{"compound": "Ag₂CaGeS₄", "space_group": "I222", "method": "HSE06", "computed band gap E_g [eV]": 1.24}
{"compound": "In7GaP8", "space_group": "F-43m", "method": "r2SCAN+rVV10", "compression modulus [GPa]": 72}
{"compound": "Ir₂YP", "space_group": "I4₁/amd", "method": "r2SCAN", "remark": "metallic, and in good metals electrons carry most of the heat", "K/G": 2.53, "longitudinal sound velocity [km/s]": 5.00, "transverse acoustic velocity [km/s]": 2.54, "Debye sound velocity v_D [km/s]": 2.85, "θ_D [K]": 329, "amorphous limit of the lattice thermal conductivity [W/m·K]": 0.84}
{"compound": "Bi₂SrBa₂", "space_group": "P3̄m1", "method": "r2SCAN+rVV10", "mean Ba on-site force constant [N/m]": 56, "mean Sr on-site force constant [N/m]": 33, "mean Bi on-site force constant [N/m]": 59}
{"compound": "amorphous Si51B39P10 oxide", "method": "r2SCAN+rVV10", "remark": "a learned potential made the glass", "average Z*(B) [e]": 2.26, "average Z*(O) [e]": -1.55, "average Z*(P) [e]": 3.49, "average Z*(Si) [e]": 3.28}
{"compound": "Zr2RuAl3", "space_group": "P63/mmc", "system": "(10-11) surface, ending in Zr over 2 Al", "method": "r2SCAN", "work function [eV]": 3.96}
{"compound": "In₇Te₁₀", "space_group": "R32", "system": "electrons in the conduction band", "method": "HSE06", "Seebeck coefficient α for a doping density of 1e+18/cm³ at 300 K [uV/K]": -449, "Seebeck coefficient α for a doping density of 1e+19/cm³ at 300 K [uV/K]": -288, "Seebeck coefficient α for a doping density of 1e+20/cm³ at 300 K [uV/K]": -184, "Seebeck coefficient α for a doping density of 1e+21/cm³ at 300 K [uV/K]": -50}
{"compound": "Sn₂Ni₅Pt", "space_group": "I4/mmm", "method": "PBEsol", "remark": "without LO-TO splitting", "highest optical phonon frequency at Γ [cm-1]": 266}
{"compound": "BiSr₂SbS₅", "space_group": "Cmc2₁", "method": "r2SCAN+SOC", "r²SCAN bandgap including SOC [eV]": 0.00}
{"compound": "ZnTiHf", "space_group": "P4/nmm", "method": "r2SCAN", "formation enthalpy [eV atom⁻¹]": 0.01}
{"compound": "SnZrBr6", "space_group": "C2/m", "system": "sheet, 1 layer", "method": "HISS+SOC", "electron effective mass [m_e]": 0.58}
{"compound": "SnRhTe", "space_group": "P2₁/c", "method": "r2SCAN+SOC", "remark": "The undoped crystal's own electrons and holes change the coefficient by 10 μV/K or more up to 10¹⁸ per cm³ at 300 K, up to 10¹⁹ at 600 K and up to 10²⁰ at 900 K, and the second set's often at heavier doping and lower temperature too. Those values hang on the gap, and on giving electrons and holes the same relaxation time. r2SCAN usually makes a gap too narrow. HSE06 gives these bands a gap of 0.49 eV", "electrical conductivity divided by relaxation time (undoped, third-best conducting axis, 300 K) [×10¹⁸ per Ω m s]": 0.013, "electrical conductivity divided by relaxation time (undoped, third-best conducting axis, 600 K) [×10¹⁸ per Ω m s]": 0.50, "electrical conductivity divided by relaxation time (undoped, third-best conducting axis, 900 K) [×10¹⁸ per Ω m s]": 2.5}
{"compound": "VBr₂", "space_group": "R3̄m", "method": "r2SCAN+U+rVV10 shifted to the HSE06 gap", "ordinary refractive index at 589 nm": 2.03, "refractive index n_c at 589 nm": 1.96}
{"compound": "V₄MnCu₃O₁₄", "space_group": "P1", "method": "r2SCAN+U", "stiffness matrix element C44 [GPa]": 46.6, "stiffness matrix element C55 [GPa]": 44.9, "stiffness matrix element C66 [GPa]": 28.7, "stiffness matrix element C14 [GPa]": 0.2, "stiffness matrix element C15 [GPa]": -11.7, "stiffness matrix element C16 [GPa]": -23.6}
{"compound": "Bi₂Ca₂Se₅", "space_group": "P3̄m1", "system": "Biᵢ", "method": "HSE06", "remark": "further charges may be stable", "(+3/+2) thermodynamic transition level above the valence band edge [eV]": 1.39, "(+3/+2) thermodynamic transition level below the conduction band edge [eV]": 0.05, "(+2/+1) thermodynamic transition level above the valence band edge [eV]": 1.42, "(+2/+1) thermodynamic transition level below the conduction band edge [eV]": 0.02, "(+1/0) thermodynamic transition level above the valence band edge [eV]": 1.44, "(+1/0) thermodynamic transition level below the conduction band edge [eV]": 0.00}
{"compound": "InBi₃Se₆", "space_group": "R3m", "method": "HSE06+SOC", "undoped conductivity σ divided by scattering time τ at 300 K [×10¹⁸ per Ω m s]": 0.0027, "undoped conductivity σ divided by scattering time τ at 600 K [×10¹⁸ per Ω m s]": 0.12, "undoped conductivity σ divided by scattering time τ at 900 K [×10¹⁸ per Ω m s]": 0.54}
{"compound": "CdAuNiSr", "space_group": "R3m", "method": "r2SCAN", "mean atomic volume [Å3/atom]": 23.4}
{"compound": "PbSc", "space_group": "P2₁/m", "method": "HSE06", "average DOS within approximately ±0.4 eV of the Fermi level [states/eV per atom]": 0.485}
{"compound": "TiY₂BaO₆", "space_group": "Pnma", "method": "r2SCAN+rVV10", "magnetization M [μB per atom]": 0.00}
{"compound": "NbRuRhGa", "space_group": "F-43m", "method": "HISS", "mean atomic volume [Å3/atom]": 14.4}
{"compound": "Cu₂ScLaO₂Te₂", "space_group": "P4mm", "method": "vdW-DF-cx", "remark": "doubtful: it includes the strain energy of another functional's geometry", "formation enthalpy [eV atom⁻¹]": -1.82}
{"compound": "C₉H₁₀ClNO₂", "space_group": "P1̄", "method": "r2SCAN+rVV10 shifted to the HSE06 gap", "refractive index for 589 nm light polarised at an angle of 26° to the a-axis": 1.58, "n(589 nm) at 5° from the b axis": 2.00, "refractive index at 589 nm at 18° to the c axis": 2.15}
{"compound": "BaSr2(PO4)2", "space_group": "R-3m", "system": "at 300 K", "method": "r2SCAN", "κ_L along a [W/m·K]": 1.8, "lattice thermal conductivity along the b axis [W/m·K]": 1.8, "κ_L along c [W/m·K]": 1.9}
{"compound": "SnNa₂Se₃", "space_group": "P2₁/c", "method": "r2SCAN+rVV10", "stiffness matrix element C11 [GPa]": 27.6, "stiffness matrix element C12 [GPa]": 9.2, "stiffness matrix element C13 [GPa]": 11.5, "stiffness matrix element C22 [GPa]": 36.2, "stiffness matrix element C23 [GPa]": 12.5, "stiffness matrix element C33 [GPa]": 33.8}
{"compound": "LaCu2Al3", "space_group": "Cmcm", "method": "r2SCAN", "ρλ along the worst axis [×10⁻¹⁶ Ω m²]": 44.2}
{"compound": "ordered In₀.₇₅Ga₀.₂₅P₀.₅Sb₀.₅", "space_group": "Cm", "method": "r2SCAN", "largest normal-mode wavenumber at the simulation cell's Brillouin-zone center [cm-1]": 331.4}
{"compound": "Au₂V", "space_group": "Immm", "method": "PBEsol", "remark": "not the ground state", "theoretical density [g cm⁻³]": 15.48, "average nearest-neighbor distance [Å]": 2.748, "cell length a [Å]": 3.183, "b lattice parameter [Å]": 3.559, "lattice parameter c [Å]": 8.424, "mean bond length between the Au site and its 12 nearest neighbours [Å]": 2.848}
{"compound": "Y4Hf3Zr3O18", "space_group": "Cm", "system": "at 5 GPa", "method": "PBEsol", "electron effective mass [m_e]": 0.87}
{"compound": "Pd₃CoCs₂F₁₂", "space_group": "P1̄", "method": "r2SCAN+U", "cesium 5p occupation number per atom": 6.0, "occupied Cs 5p band centre relative to the VBM [eV]": -7.06, "cobalt 3d occupation number per atom": 7.1, "occupied Co 3d band centre relative to the VBM [eV]": -2.70, "palladium 4d occupation number per atom": 8.0, "occupied Pd 4d band centre relative to the VBM [eV]": -2.81}
{"compound": "NiCuGe", "space_group": "P4/nmm", "method": "r2SCAN", "remark": "elastically unstable", "theoretical density [g cm⁻³]": 8.34}
{"compound": "Ga2AlSb3", "space_group": "I-4m2", "system": "Si on Ga's site, in the growth that favours it most", "method": "r2SCAN+rVV10 with HSE06 band edges", "ΔE_f(q = +1) with the Fermi energy at the VBM [eV]": 0.28, "ΔE_f(q = 0) with the Fermi energy at the VBM [eV]": 1.37, "ΔE_f(q = -1) with the Fermi energy at the VBM [eV]": 2.58, "ΔE_f(q = -2) with the Fermi energy at the VBM [eV]": 4.40}
{"compound": "NbGe2", "space_group": "P3212", "system": "Mn substituting for Nb, 1 in 9", "method": "HISS", "remark": "doubtful", "cell spin magnetic moment [μB]": 3.978}